Calculated properties

triclinic AgAs₂S₆V in #1
functional: spin-polarised G0W0 from HSE06 (with r2SCAN+U's spin-orbit coupling added)
conduction band edge spin splitting (HSE06+G0W0 with SOC): 0.54 eV
E_g (HSE06+G0W0+SOC): 1.98 eV
HSE06+G0W0+SOC energy of the lowest empty d level relative to the conduction band minimum: 0.00 eV